[r2SCAN+rVV10] Ba₂GeSr₂Te₂ (Fdd2): cell volume (Z = 8) = 2055 Å³
[r2SCAN+rVV10] Cs3Sb2I3Br6 (P3m1): cell volume (14 atoms) = 554.7 Å³
[r2SCAN+rVV10] Ge2BiGaTe5 (P3m1): cell volume (9 atoms) = 261.6 Å³
[r2SCAN+rVV10] copper tin arsenide (CuSn₂As₃) (Cmc2₁): cell volume (Z = 4) = 609.8 Å³
[PET-OMat-S (machine-learned potential)] Ti8Si2C3N (Cm): cell volume (28 atoms) = 353.6 Å³
[optB88-vdW] Sn8SSe3Te4 (C2/m): cell volume = 997.2 Å³, number of atoms in the cell = 32
[PBE] cobalt palladium silicide (CoPdSi₂) (P2₁): cell volume (8 atoms) = 100.6 Å³
[PBE] Nb-Mo compound NbMo (Cmmm): cell volume (4 atoms) = 67.36 Å³
[r2SCAN] KSc3Ta2W2O16 (P2/c): cell volume (Z = 2) = 596.6 Å³
[vdW-DF] potassium lithium silver selenide (K₄LiAg₃Se₄) (I-42m): cell volume (24 atoms) = 662.1 Å³
[PET-MAD-S 1.6 (machine-learned potential)] Bi₂S₂SnTe₂ (I-4m2): cell volume (14 atoms) = 417.1 Å³
[MACE-MPA-0 (machine-learned potential)] Mg4GaPb (Imma): cell volume = 1201 Å³, number of formula units Z = 8